DFT results

At the DFT (r2SCAN) level, As₅Ga₂In₃ (C2) shows a conventional cell volume of 520.9 Å³ and a number of formula units Z of 2.